{"compound": "SmNiSb₂", "space_group": "P4/nmm, tetragonal", "method": "r²SCAN", "Sm 5d PDOS at EF (states/eV/Sm atom)": 0.56, "Ni 3d PDOS at EF (states/eV/Ni atom)": 0.82, "Sb 5s PDOS at EF (states/eV/Sb atom)": 0.030, "Sb 5p PDOS at EF (states/eV/Sb atom)": 0.37}